DFT results

| Compound | Symmetry | System | Functional | Remark | Result |
|---|---|---|---|---|---|
| Ca3Y2UN6 | C2/m | - | r²SCAN shifted to the HSE06 gap | - | onset of direct absorption at 1 per μm 2.84 eV; calculated onset above band gap 0.06 eV; onset of direct absorption at 10 per μm 3.05 eV; direct absorption at 589 nm 0.00 per μm; efficiency of an ideal solar cell 0.5 μm thick by direct absorption 6.3 % |
| NaBeB3O6 | Pna21 | - | DFT-r2SCAN | - | field gradient Vzz (Na) -1.06 ×10²¹ V/m²; field gradient's asymmetry (Na) 0.64; quadrupole coupling size (Na) 2.65 MHz; highest NQR line (Na) 1.41 MHz; field gradient Vzz (Be) -0.23 ×10²¹ V/m²; field gradient's asymmetry (Be) 0.91 |
| SrLaFeReO6 | P4/mmm | - | r²SCAN+U | - | density 7.54 g/cm³; energy above competing phases 69 meV/atom |
| Cu4Pb2SeSTe4 | Cm | - | DFT-r2SCAN | - | density of states within about 0.4 eV of the Fermi level 0.540 states/eV per atom |
| Yb(H2SO4)2(HSO4)2 | P-1 | - | r²SCAN+rVV10 | - | bulk modulus 19 GPa |
| Hg3ZnSe2Te2 | P3m1 | - | Stillinger-Weber (force field) | - | volume 30 Å³ per atom |
| Ru2Nb2C3 | C2/m | - | MACE-MPA-0 (machine-learned potential) | - | lowest optical phonon at the zone centre (negative if imaginary) 122.1 cm⁻¹ |
| ordered Hf0.75Ti0.25 | Pmm2 | - | DFT-r2SCAN | - | nearest neighbours (Hf–Ti) 3.05 Å; nearest neighbours (Hf–Hf) 3.07 Å |
| Rb2LiVF6 | Fm-3m | - | DFT-HSE06 | - | calculated band gap 3.6 eV |
| Na2AsPS4 | P1 | - | DFT-r2SCAN | - | calculated band gap 1.8 eV |
| BaAl2S4 | Cccm | - | r²SCAN+rVV10 | - | mean on site force constant (Ba) 69 N/m; mean on site force constant (Al) 216 N/m; mean on site force constant (S) 144 N/m |
| ordered MoS0.5Se1.5 | - | Te on the Se site (Te_Se) (site 2 of 3) in a sheet, substituted fraction x = 1/18 | HISS+SOC | doubtful | ionization potential 6.1 eV |